formula, symmetry, system, theory, result
Hf2Mg2Sc3, Cmmm, -, r²SCAN, real part of the dielectric constant at a wavelength of 633 nm -2.5; imaginary part of the dielectric function at 633 nm 22
Ac3Rh2 (10-11) surface, R-3, slab: large, r²SCAN, energy of hydrogen adsorption with the regularized-restored SCAN (r²SCAN) functional -0.73 eV; energy of sulfur adsorption with the regularized-restored SCAN (r²SCAN) functional -3.351 eV; r2SCAN adsorption energy of H relative to that of S 2.62 eV